DFT results

- Al4Pd3Ca2Si (space group P-4m2, no. 115): r2SCAN meta-GGA formation enthalpy -0.68 eV/atom